Simulation summary

Sr3Mo2O9 (strontium molybdenum oxide) in C2/c, No. 15 by HSE06 → conventional cell volume 736.4 Å³, number of formula units Z 4
Ti2Sn in I4/mmm by optB88-vdW → conventional cell volume 109.8 Å³, number of atoms in the cell 6
In3Sn2GeSb3 in R3, No. 146 by vdW-DF3-opt1 → conventional cell volume (hexagonal axes, Z = 3) 746.7 Å³
Ca3MgPd4 in P4/mmm by r2SCAN → conventional cell volume 160.2 Å³, number of formula units Z 1, volume per atom 20.03 Å³
Ru-Co-Pt-Al compound Ru4CoPt3Al8 in I4/mmm, No. 139 by PBEsol → conventional cell volume (32 atoms) 422.5 Å³, volume per atom 13.20 Å³
Ni3NCl3 in Pm-3m, No. 221 by PET-OMat-S (machine-learned potential) → conventional cell volume (7 atoms) 96.73 Å³
TaSiC2 in R3m, No. 160 by PBEsol → conventional cell volume (hexagonal axes) 145.7 Å³, number of atoms in the cell 12
Na2LaBiO4 in P2/c by r2SCAN → conventional cell volume (Z = 2) 247.5 Å³
Fe-Ir-Al-Sn compound Fe12Ir2AlSn in P2/m, No. 10 by MACE-MPA-0 (machine-learned potential) → conventional cell volume 206.5 Å³, number of formula units Z 1
LiCuGa2Se4 (lithium copper gallium selenide) in I-4, No. 82 by r2SCAN → conventional cell volume 359.1 Å³, number of atoms in the cell 16
Al-Cu compound Al2Cu in P-3m1, No. 164 by r2SCAN → conventional cell volume 42.77 Å³, number of atoms in the cell 3
YRh2NiB in P4/mmm by PET-OMat-S (machine-learned potential) → conventional cell volume (Z = 1) 70.78 Å³, volume per atom 14.16 Å³